Simulation summary

tetragonal triuranium silicide(101) surface, 4.8-Å-thick slab
functional: DFT-HSE06
theoretical E_gap: 0.00 eV
expt.: bulk U3Si (I4/mcm): band gap 0 eV (metallic, no gap)

RbLiTeCl6 (P312)
functional: r²SCAN+rVV10
electron band mass: 2.20 m₀

olivine-type Tm2ZnS4, single point on the r2SCAN geometry
functional: mTASK
remark: 4f levels left out
theoretical direct band gap: 3.99 eV
expt.: band gap 3.6 eV (olivine type)

pyrite-type SiO2 (Pa-3), at 6 GPa
functional: DFT-HSE06
theoretical E_gap: 6.93 eV
expt.: SiO2 (quartz, P3121) at ambient pressure: band gap 9.0 eV (approximate)

CuNiFe2Cr8S16 (#160)
functional: DFT-r2SCAN
in-plane (ab) electron effective mass: 3.7 m₀
electron effective mass along the c axis: 4.6 m₀

Ni2FeSe4 (#12)
functional: DFT-r2SCAN
remark: metallic, and in good metals electrons carry most of the heat
Pugh's ratio B/G: 1.98
longitudinal sound velocity vL: 4.21 km s⁻¹
transverse elastic wave velocity vt: 2.31 km s⁻¹
mean sound velocity vm: 2.58 km s⁻¹
Debye temperature (ΘD): 294 K
κ_min: 0.72 W/(m·K)

rutile germanium dioxide, Si substituting for Ge
functional: r²SCAN with HSE06 band edges
unpaired electron count at charge +1: 1
unpaired electron count at charge 0: 0.00

SrZr(PO4)2 (P-1), Sr on Zr's site
functional: r²SCAN with HSE06 band edges
remark: further charges may be stable
E_ZPL (electron capture, initial charge -1): 3.85 eV
lattice reorganization energy λ (e⁻ capture, initial q = -1): 1.48 eV
mean energy of the phonons coupled to electron capture by a center of charge -1: 76 meV
lower bound to the Huang-Rhys S factor for electron capture at a centre in charge state -1: 19.4
classical barrier for nonradiative electron capture in the -1 charge state: 0.96 eV
PL peak position for radiative electron capture by the -1 charge state: 2.38 eV

Cr2GeS4 (#227)
functional: DFT-r2SCAN
density ρ: 3.73 g/cm³

rock-salt calcium oxide
functional: WC
theoretical lowest direct band-gap energy E_dir: 3.939 eV
expt.: smallest direct gap 6.88 eV (NaCl type, single crystal, 2 K, direct gap at X point)

Hf5AlSn2 (I4/mcm)
functional: DFT-r2SCAN
B0: 123 GPa

C4H6FKN2O6S (P-1), holes
functional: r²SCAN+SOC
remark: The holes are so heavy that they may hop rather than move in bands, which the calculation assumes
absolute Seebeck coefficient S(T = 600 K) at doping level N = 1e+18 cm⁻³: 764 μV/K
absolute Seebeck coefficient S(T = 600 K) at doping level N = 1e+19 cm⁻³: 565 μV/K
absolute Seebeck coefficient S(T = 600 K) at doping level N = 1e+20 cm⁻³: 366 μV/K
absolute Seebeck coefficient S(T = 600 K) at doping level N = 1e+21 cm⁻³: 161 μV/K

Zr4Ir2N(100) surface (#227), terminated by half a plane of Zr over Zr
functional: DFT-r2SCAN
E_surf: 2.17 J m-2

Pd2Ni4Zn5Cd (#139)
functional: DFT-r2SCAN
formation energy: -0.28 eV/atom

Y4Pd2InGe4 (#12)
functional: DFT-r2SCAN
C11: 187 GPa
C12: 62.5 GPa
C13: 39.2 GPa
C22: 154 GPa
C23: 73.7 GPa
C33: 166 GPa

AuAsO4 (#15), Cl substituting for O, Wyck. 8f, x/a = 0.02, y/b = 0.23, z/c = 0.07
functional: r²SCAN with HSE06 band edges
remark: further charges may be stable
ZPL for capture of a valence-band hole (initial charge state 0): 2.23 eV
Franck-Condon shift dFC for capture of a hole by a center of charge 0: 0.82 eV
⟨ħω⟩ (h⁺ capture, initial q = 0): 60 meV
lower-bound estimate of the Huang–Rhys parameter S for hole trapping in charge state 0: 13.7
classical barrier for nonradiative hole capture in charge state 0: 0.62 eV
luminescence peak if a centre of charge 0 captures a hole radiatively: 1.42 eV

NiSi2(111)/NdPO4(010) interface
functional: r²SCAN+rVV10
minimum atom–atom distance between film and substrate: 1.79 Å
interfacial dipole shift: 0.66 eV

LaNiZn2Ga (P4/mmm)
functional: DFT-r2SCAN
interband contribution to ε2 at 0.5 eV: 40
interband contribution to ε2 at 0.75 eV: 28
interband contribution to ε2 at 1 eV: 21
interband contribution to ε2 at 1.25 eV: 17
interband contribution to ε2 at 1.5 eV: 22
interband contribution to ε2 at 2 eV: 22

film of KTbS2(10-14) on BeO(10-10)
functional: r²SCAN+rVV10 with HSE06 band edges
remark: 4f levels left out
valence-band offset (KTbS2 minus BeO): 2.57 eV
conduction-band offset (KTbS2 minus BeO): -3.88 eV

CrCo2InC (#123)
functional: DFT-r2SCAN
3d-projected local density of states at the Fermi level per eV per chromium atom: 0.94
3d-projected local density of states at the Fermi level per eV per cobalt atom: 0.77
5s-projected local density of states at the Fermi level per eV per indium atom: 0.025
5p-projected local density of states at the Fermi level per eV per indium atom: 0.19
2p-projected local density of states at the Fermi level per eV per carbon atom: 0.16

WNi2Zn (#123)
functional: DFT-r2SCAN
nearest-neighbour Ni–Zn distance: 2.51 Å
nearest-neighbour W–Ni distance: 2.62 Å

MgTiIrIn (F-43m)
functional: r²SCAN shifted to the HSE06 gap
optical absorption coefficient for vertical transitions at a wavelength of 589 nm: 45 per μm
η_max of an ideal 0.5 μm thick solar cell (direct transitions only): 20.3 %

film of GeSe(100) on PbSe(111)
functional: r²SCAN+rVV10 with HSE06 band edges
valence-band offset (GeSe minus PbSe): -0.730 eV

YPtGa (#62)
functional: DFT-r2SCAN
shear elastic modulus: 33.8 GPa
E: 92.8 GPa
Poisson ratio: 0.37
density ρ: 10.1 g/cm³
bulk modulus: 120 GPa
elastic anisotropy index Aᵁ: 1.2

K3Tl3NiBr8 (#166)
functional: r²SCAN+U+rVV10 shifted to the HSE06 gap
static index of refraction (electronic only): 1.84
optical dielectric constant: 3.37
index of refraction at 589 nm: 1.89
optical birefringence (λ → ∞): 0.055
refractive-index anisotropy at 589 nm: 0.064
νd: 22

Na2Sc2ZrS6 (C2/m)
functional: DFT-r2SCAN
m*_DOS (electrons): 1.9 m₀
effective density of states for electrons at T = 300 K: 6.6e+19 cm⁻³
gap to the next-higher conduction band: 0.26 eV
hole mass: 0.69 m₀
DOS effective mass m*_DOS (holes): 1.9 m₀
300 K effective density of valence-band states NV: 6.4e+19 cm⁻³

CaV4O10 (#25)
functional: r²SCAN+U
energy above the convex hull: 39 meV/atom
density ρ: 3.45 g/cm³

C8H6BrN3O2 (P-1)
functional: r²SCAN+rVV10
n(C 2p) per atom summed over filled states: 2.4
VBM-referenced center of mass of the occupied C 2p partial DOS: -5.72 eV
n(H 1s) per atom summed over filled states: 0.6
VBM-referenced center of mass of the occupied H 1s partial DOS: -5.92 eV
n(O 2p) per atom summed over filled states: 4.6
VBM-referenced center of mass of the occupied O 2p partial DOS: -3.66 eV

Mn3TiO8 (#186)
functional: r²SCAN+U
B0: 149 GPa

Ge/GaAs on AlAs(110)
functional: HSE06+SOC
remark: this method failed a lab check: barrier for electrons
conduction-band offset (GaAs minus Ge): 0.0146 eV
expt.: the interface of GaAs with Ge: conduction band offset 0.15 eV (in size, single crystal, approximate, non-degenerate Ge on non-degenerate GaAs, from heterojunction electrical characteristics)

CuAu6Sb (P4/mmm)
functional: DFT-r2SCAN
ε1 at 633 nm: -13
imaginary part of the dielectric function at 633 nm: 13

TaN(10-11) [P-6m2]/CuSbS2(001) interface
functional: r²SCAN+rVV10
remark: this method failed a lab check: work of separation
work of separation per unit area: 3.39 J m-2